| formula | space group | system | functional | remark | result |
|---|---|---|---|---|---|
| LaEuAu2 | P21/m | - | r2SCAN | - | resistivity × MFP, worst axis 27.4 ×10⁻¹⁶ Ω m² |
| NaBa2TaO5 | Immm | - | r2SCAN | - | frequency of the lowest Γ-point optical mode (negative values denote imaginary frequencies) -118.0 cm⁻¹; relative permittivity ε_r (electronic contribution, averaged over directions) 3.830; polarization-averaged long-wavelength refractive index 1.957 |
| monazite-type CaSO4 | P21/c | holes | HSE06 + spin-orbit coupling | The holes are so heavy that they may hop rather than move in bands, which the calculation assumes | thermoelectric power at 300 K and a carrier density of 1e+18 cm⁻³ 747 uV/K; thermoelectric power at 300 K and a carrier density of 1e+19 cm⁻³ 549 uV/K; thermoelectric power at 300 K and a carrier density of 1e+20 cm⁻³ 351 uV/K; thermoelectric power at 300 K and a carrier density of 1e+21 cm⁻³ 161 uV/K |
| CaFeV(P2O7)2 | P1 | - | r2SCAN+U | - | bulk modulus B_0 66 GPa |